Simulation summary

With rev-vdW-DF2, we obtain for defect chalcopyrite CdGa2S4 [I-4, no. 82] a unit cell volume (14 atoms) of 316.8 Å³. With r²SCAN+rVV10, we obtain for tetragonal KTl(CN)4 [I41/a, no. 88] a unit cell volume of 786.4 Å³ and a number of atoms in the cell of 40.